Calculated properties

DFT-LDA predicts that Ca2TeCl2 [P-3m1] has an elastic constant C13 of 40.66 GPa, an elastic constant C33 of 60.82 GPa, an elastic constant C44 of 35.45 GPa, a Poisson's ratio (Hill average) of 0.310, a longitudinal speed of sound in a polycrystal of 4.621 km/s and a transverse speed of sound in a polycrystal of 2.422 km/s.

r²SCAN+rVV10 shifted to the HSE06 gap predicts that C15H10N4 [P-1] has a refractive index at long wavelengths of 2.42, an electronic permittivity of 5.84, a birefringence at long wavelengths of 1.871, a birefringence at 589 nm of 1.930, an onset of direct absorption at 1 per μm of 1.46 eV and a calculated onset above band gap of 0.06 eV.

r²SCAN predicts that the (102) BaCdO2 surface [Pnma] has a surface energy of 0.83 J/m2.

r²SCAN+U gives CaNiMoO(PO4)2 [Pnma] an effective density of valence states at 300 K of 1.7e+20 per cm³, a distance to the next valence band of its spin of 0.00 eV and a distance to the valence top of the other spin of 1.38 eV.

r²SCAN+rVV10 with HSE06 band edges gives a fluorine dopant on a selenium site in GeAsSe [C2/m] a transition level above valence band (+1/-1) of 0.26 eV and a transition level below conduction band (+1/-1) of 0.82 eV.

r²SCAN + SOC gives CdZnTe2 [R3m] a undoped Seebeck coefficient (a, 600 K) of -505 μV/K, a undoped Seebeck coefficient (a, 900 K) of -354 μV/K, a undoped Seebeck coefficient (c, 600 K) of -667 μV/K and a undoped Seebeck coefficient (c, 900 K) of -412 μV/K.

r²SCAN+U shifted to the HSE06 gap gives CaVF5 [C2/c] a refractive index at 589 nm (along c) of 1.44, a refractive index at 589 nm (along b) of 1.48 and a refractive index at 589 nm (perpendicular to the bc plane) of 1.50.

vdW-DF-C09 predicts that Zr2TiPt3GeSi2 [Imm2] (sheared by +0.75% between the [010] and [001] axes) has a calculated band gap of 1.18 eV.

r²SCAN + SOC predicts that Fe6SiB2 [Immm] has a spin magnetisation of 1.76 T.

r²SCAN+rVV10 gives Bi(0001) on SiO2(110) (rutile structure) a spacing of 2.57 Å.

r²SCAN+rVV10 gives ZnIn2Te2S2 [C2] a mean electron mass of 0.20 m_e.

r²SCAN predicts that SiBPOx glass (Si:B:P = 43:40:17) (remark: a learned potential made the glass) has a static dielectric constant of 3.804.

r²SCAN predicts that ordered Ge0.25Si0.75O2 [P3_221] (temperature: 600 K) has a median free path (heat carriers) of 21 nm, a median speed (heat carriers) of 3.7 km/s and a median lifetime (heat carriers) of 5.7 ps.

r²SCAN gives the (010) La3Pd3Ge surface [Imm2] (4.3 Å slab) a mean distance to the nearest neighbour of 2.734 Å, a distance between the film's outermost nuclei of 3.132 Å and a shortest distance between two atoms of 2.538 Å.

r²SCAN predicts that hexagonal barium vanadium trisulfide [P6_3/mmc] has a percent change of axes for 1 percent of volume (a) of 0.37 and a percent change of axes for 1 percent of volume (c) of 0.26.

MACE-MPA-0 (machine-learned potential) gives CsTiO6Cl [P312] a lowest optical phonon at the zone centre (negative if imaginary) of -411.8 cm⁻¹.

r²SCAN predicts that a neutral vacant tellurium site (site 3 of 3) in a sheet of Bi2Te3 (dibismuth tritelluride) (30-atom host supercell, Bi-rich regime) has a defect formation energy of 1.13 eV.

r²SCAN predicts that spinel zinc thiochromite [Fd-3m] has an electron density of states mass of 0.21 m_e, an effective density of conduction states at 300 K of 2.4e+18 per cm³, a distance to the next conduction band of its spin of 0.63 eV, a distance to the conduction bottom of the other spin of 0.61 eV, a hole mass of 3.0 m_e and a hole density of states mass of 9.7 m_e.

r²SCAN with HSE06 band edges gives a chromium dopant on a magnesium site in CaTi2O4-type magnesium aluminium oxide (under the most favorable growth conditions for the defect) a formation energy with Fermi level at valence band top (charge +2) of -3.71 eV, a formation energy with Fermi level at valence band top (charge +1) of -2.58 eV, a formation energy with Fermi level at valence band top (charge 0) of 1.26 eV and a formation energy with Fermi level at valence band top (charge -1) of 7.90 eV.

r²SCAN predicts that Sn(SeO3)2 (stannic selenite) [Pa-3] has a field gradient Vzz (Sn) of 1.02 ×10²¹ V/m², a field gradient's asymmetry (Sn) of 0.00, a field gradient Vzz (Se) of -33.7 ×10²¹ V/m², a field gradient's asymmetry (Se) of 0.00, a field gradient Vzz (O) of 14.4 ×10²¹ V/m² and a field gradient's asymmetry (O) of 0.39.

r²SCAN+rVV10 gives 2H-plumbous iodide [P-3m1] a mean Bader basin volume (Pb) of 26.8 Å³ and a mean Bader basin volume (I) of 49.7 Å³.

r²SCAN gives La3Pd4Zn2 [C2/m] a reflectance (450 nm) of 41 %, a reflectance (550 nm) of 49 %, a reflectance (633 nm) of 56 % and a reflectance (650 nm) of 57 %.

r²SCAN+rVV10 predicts that PtF4 (platinum(IV) fluoride) [P2/c] has a vibrational free energy (50 K) of 59 meV/atom, a vibrational free energy (100 K) of 56 meV/atom, a vibrational free energy (200 K) of 43 meV/atom, a vibrational free energy (298 K) of 21 meV/atom, a vibrational free energy (600 K) of -81 meV/atom and a vibrational free energy (1000 K) of -272 meV/atom.

r²SCAN+rVV10 with HSE06 band edges gives a nickel dopant on an indium site in ordered InAs0.5P0.5 [I-42d] (under the most favorable growth conditions for the defect) a formation energy with Fermi level in mid gap of 1.99 eV.